* scheelite-type YVO4 (space group I41/a): r2SCAN+rVV10 unit cell volume 280.6 Å³, number of formula units Z 4, volume per atom 11.69 Å³
* tetragonal FePd12Sn3 (space group P4/mmm, #123): r2SCAN volume of the conventional unit cell 249.9 Å³, number of atoms in the cell 16
* Sc2CoAs (space group Pmmn): r2SCAN cell volume (Z = 4) 307.4 Å³, volume per atom 19.21 Å³
* rhombohedral Bi3Mg2RbZn2 (space group R-3m, #166): PET-MAD-S 1.6 (machine-learned potential) volume of the conventional unit cell (hexagonal axes) 743.4 Å³, number of atoms in the cell 24